We ran DFT (r2SCAN) on monoclinic Ta2Hf2C3 (C2/m) and found that its energy above hull (E_hull) is 63 meV/atom, its cohesive energy is 8.21 eV atom⁻¹, its total DOS at the Fermi energy is 0.27 per eV per atom, its unenhanced Sommerfeld coefficient γ is 4.55 mJ/(mol K²), its density is 13.59 g cm⁻³ and its formation energy E_f calculated with spin–orbit coupling (SOC) is -0.860 eV atom⁻¹.

We ran r²SCAN+rVV10 on Cs2La2PaSe6 (C2/m) and found that its constant-volume heat capacity at 50 K is 140 J/(mol K), its constant-volume heat capacity at 100 K is 222 J/(mol K), its constant-volume heat capacity at 200 K is 260 J/(mol K), its constant-volume heat capacity at 298 K is 267 J/(mol K), its constant-volume heat capacity at 600 K is 273 J/(mol K) and its constant-volume heat capacity at 1000 K is 274 J/(mol K).

We ran DFT (r2SCAN) on orthorhombic Mg4Ca3Ge4 (Immm) and found that its energy above hull (E_hull) is 19 meV/atom, its cohesive energy is 3.18 eV atom⁻¹, its total DOS at the Fermi energy is 0.11 per eV per atom, its unenhanced Sommerfeld coefficient γ is 2.9 mJ/(mol K²) and its density is 3.43 g cm⁻³.

We ran DFT (r2SCAN) on rhombohedral Ag8PdCa3 (R3m) and found that its energy above hull (E_hull) is 70 meV/atom, its cohesive energy is 3.00 eV atom⁻¹, its total DOS at the Fermi energy is 0.42 per eV per atom, its unenhanced Sommerfeld coefficient γ is 11.9 mJ/(mol K²) and its density is 7.31 g cm⁻³.

When tetragonal RhVMg (I4/mmm) is calculated with DFT (r2SCAN), the energy above hull (E_hull) is 55 meV/atom, the cohesive energy is 4.32 eV atom⁻¹, the total DOS at the Fermi energy is 0.41 per eV per atom, the unenhanced Sommerfeld coefficient γ is 2.94 mJ/(mol K²) and the density is 5.99 g cm⁻³.

We ran DFT (r2SCAN) on monoclinic Al4Ru (Cm) and found that its energy above hull (E_hull) is 47 meV/atom, its cohesive energy is 4.57 eV atom⁻¹, its total DOS at the Fermi energy is 0.33 per eV per atom, its unenhanced Sommerfeld coefficient γ is 3.90 mJ/(mol K²) and its density is 4.66 g cm⁻³.

We ran DFT (r2SCAN) on Sr2MgPd4In3 (P-4m2) and found that its energy above hull (E_hull) is 47 meV/atom, its cohesive energy is 3.56 eV atom⁻¹, its total DOS at the Fermi energy is 0.47 per eV per atom, its unenhanced Sommerfeld coefficient γ is 11.1 mJ/(mol K²) and its density is 6.92 g cm⁻³.

When monoclinic BiLa6As2Se3 (C2/m) is calculated with r²SCAN+rVV10, the energy above hull (E_hull) is 26 meV/atom, the cohesive energy is 5.49 eV atom⁻¹, the total DOS at the Fermi energy is 0.40 per eV per atom, the unenhanced Sommerfeld coefficient γ is 11.2 mJ/(mol K²), the density is 6.61 g cm⁻³ and the formation energy E_f calculated with spin–orbit coupling (SOC) is -1.979 eV atom⁻¹.